Calculations on JDF-L1 (Na2TiSi4O11·2H2O) with DFT (r2SCAN) yield a highest phonon frequency of 3599 cm-1, a highest longitudinal phonon frequency at gamma of 3599 cm-1, a mean phonon frequency of 671 cm-1, a Debye temperature of the mean phonon frequency of 1287 K, a widest phonon gap of 1833 cm-1 and a zero point energy of 124.7 meV/atom. Calculations on zircon-type ZrSiO4 with DFT (r2SCAN) yield a highest phonon frequency of 1108 cm-1, a highest longitudinal phonon frequency at gamma of 1100 cm-1, a mean phonon frequency of 477 cm-1, a Debye temperature of the mean phonon frequency of 915 K, a widest phonon gap of 194 cm-1 and a zero point energy of 88.7 meV/atom. In the lab, it shows a Debye temperature of 725 K (zircon, from elastic constants set iii). Calculations on Cs2Sb3O(PO4)3 (space group P-1) with DFT (r2SCAN) yield a highest phonon frequency of 1179 cm-1, a highest longitudinal phonon frequency at gamma of 1179 cm-1, a mean phonon frequency of 414 cm-1, a Debye temperature of the mean phonon frequency of 794 K, a widest phonon gap of 169 cm-1 and a zero point energy of 76.9 meV/atom. Calculations on Al1 Bi1 Ni2 Zr2 (space group I-42d, tetragonal) with DFT (r2SCAN) yield a highest phonon frequency of 325 cm-1, a mean phonon frequency of 187 cm-1, a Debye temperature of the mean phonon frequency of 360 K, a widest phonon gap of 21 cm-1, a zero point energy of 34.9 meV/atom and an isochoric specific heat at 298 K of 0.259 J/(g K). With DFT (r2SCAN), we obtain for pyrochlore terbium stannate a highest phonon frequency of 763 cm-1, a mean phonon frequency of 343 cm-1, a Debye temperature of the mean phonon frequency of 658 K, a widest phonon gap of 22 cm-1, a zero point energy of 63.8 meV/atom and an isochoric specific heat at 298 K of 0.320 J/(g K). With r2SCAN+rVV10, we obtain for β-hafnium nitride bromide a highest phonon frequency of 722 cm-1, a highest longitudinal phonon frequency at gamma of 665 cm-1, a mean phonon frequency of 285 cm-1, a Debye temperature of the mean phonon frequency of 548 K, a widest phonon gap of 206 cm-1 and a zero point energy of 53.1 meV/atom. With r2SCAN+U, we obtain for pyroxene SrMnGe2O6 a highest phonon frequency of 878 cm-1, a highest longitudinal phonon frequency at gamma of 854 cm-1, a mean phonon frequency of 360 cm-1, a Debye temperature of the mean phonon frequency of 691 K, a widest phonon gap of 157 cm-1 and a zero point energy of 67.0 meV/atom. With DFT (r2SCAN), we obtain for Ga6 La4 O15 (space group Ima2, orthorhombic) a highest phonon frequency of 761 cm-1, a highest longitudinal phonon frequency at gamma of 761 cm-1, a mean phonon frequency of 336 cm-1, a Debye temperature of the mean phonon frequency of 644 K, a widest phonon gap of 13 cm-1 and a zero point energy of 62.4 meV/atom. Calculations on C12H8Br2FeN4 (space group Pnnm, orthorhombic) with r2SCAN+rVV10 (remark: has imaginary modes) yield a highest phonon frequency of 3225 cm-1. With r2SCAN+rVV10, we obtain for C2H3O3PPb (space group R-3, rhombohedral) a highest phonon frequency of 3200 cm-1, a mean phonon frequency of 829 cm-1, a Debye temperature of the mean phonon frequency of 1591 K, a widest phonon gap of 1450 cm-1, a zero point energy of 154.2 meV/atom and an isochoric specific heat at 298 K of 0.428 J/(g K). With DFT (r2SCAN), we obtain for Cu1 Ga1 Mn1 Se3 (space group Cm, monoclinic) (remark: may be too low, without LO-TO splitting) a highest phonon frequency of 272 cm-1. With DFT (r2SCAN), we obtain for double perovskite Ba2ErSbO6 a highest phonon frequency of 764 cm-1, a mean phonon frequency of 294 cm-1, a Debye temperature of the mean phonon frequency of 565 K, a widest phonon gap of 112 cm-1, a zero point energy of 54.8 meV/atom and an isochoric specific heat at 298 K of 0.310 J/(g K). With r2SCAN+rVV10, we obtain for Ba1 Mn1 Se3 Sr1 (space group Pnma, orthorhombic) a highest phonon frequency of 236 cm-1, a mean phonon frequency of 123 cm-1, a Debye temperature of the mean phonon frequency of 236 K, a widest phonon gap of 9 cm-1, a zero point energy of 22.9 meV/atom and an isochoric specific heat at 298 K of 0.280 J/(g K). Calculations on Ga4 Mg1 O7 (space group C2/c, monoclinic) with DFT (r2SCAN) yield a highest phonon frequency of 824 cm-1, a highest longitudinal phonon frequency at gamma of 824 cm-1, a mean phonon frequency of 391 cm-1, a Debye temperature of the mean phonon frequency of 751 K, a widest phonon gap of 92 cm-1 and a zero point energy of 72.8 meV/atom. Calculations on BaSn3 (space group P63/mmc) with DFT (r2SCAN) yield a highest phonon frequency of 142 cm-1, a mean phonon frequency of 81 cm-1, a Debye temperature of the mean phonon frequency of 155 K, a widest phonon gap of 0 cm-1, a zero point energy of 15.1 meV/atom and an isochoric specific heat at 298 K of 0.199 J/(g K). With DFT (r2SCAN), we obtain for tetragonal barium peroxide a highest phonon frequency of 912 cm-1, a mean phonon frequency of 251 cm-1, a Debye temperature of the mean phonon frequency of 481 K, a widest phonon gap of 552 cm-1, a zero point energy of 46.6 meV/atom and an isochoric specific heat at 298 K of 0.381 J/(g K). With DFT (r2SCAN), we obtain for β-strontium uranate a highest phonon frequency of 836 cm-1, a highest longitudinal phonon frequency at gamma of 836 cm-1, a mean phonon frequency of 293 cm-1, a Debye temperature of the mean phonon frequency of 562 K, a widest phonon gap of 70 cm-1 and a zero point energy of 54.4 meV/atom. Calculations on EuCuO2 (space group R-3m) with DFT (r2SCAN) (remark: may be too low, without LO-TO splitting) yield a highest phonon frequency of 693 cm-1. With r2SCAN+rVV10, we obtain for Ca1 Mn1 Sb2 (space group P4/nmm, tetragonal) (remark: has imaginary modes; may be too low, without LO-TO splitting) a highest phonon frequency of 219 cm-1. Calculations on MgCd4Se5 (space group I-4) with r2SCAN+rVV10 yield a highest phonon frequency of 297 cm-1, a highest longitudinal phonon frequency at gamma of 297 cm-1, a mean phonon frequency of 138 cm-1, a Debye temperature of the mean phonon frequency of 264 K, a widest phonon gap of 82 cm-1 and a zero point energy of 25.6 meV/atom. Calculations on MgAl2Se4 (space group I-42m) with r2SCAN+rVV10 yield a highest phonon frequency of 439 cm-1, a highest longitudinal phonon frequency at gamma of 439 cm-1, a mean phonon frequency of 208 cm-1, a Debye temperature of the mean phonon frequency of 399 K, a widest phonon gap of 79 cm-1 and a zero point energy of 38.7 meV/atom. With r2SCAN+rVV10, we obtain for Al1 P3 Sr3 (space group Pnma, orthorhombic) a highest phonon frequency of 400 cm-1, a highest longitudinal phonon frequency at gamma of 400 cm-1, a mean phonon frequency of 189 cm-1, a Debye temperature of the mean phonon frequency of 362 K, a widest phonon gap of 0 cm-1 and a zero point energy of 35.1 meV/atom. Calculations on ZnInGaS4 (space group I-4) with DFT (r2SCAN) yield a highest phonon frequency of 373 cm-1, a highest longitudinal phonon frequency at gamma of 373 cm-1, a mean phonon frequency of 214 cm-1, a Debye temperature of the mean phonon frequency of 410 K, a widest phonon gap of 38 cm-1 and a zero point energy of 39.7 meV/atom. Calculations on NaBC4O8 (space group Cmcm) with DFT (r2SCAN) yield a highest phonon frequency of 1883 cm-1, a highest longitudinal phonon frequency at gamma of 1883 cm-1, a mean phonon frequency of 667 cm-1, a Debye temperature of the mean phonon frequency of 1280 K, a widest phonon gap of 388 cm-1 and a zero point energy of 124.1 meV/atom.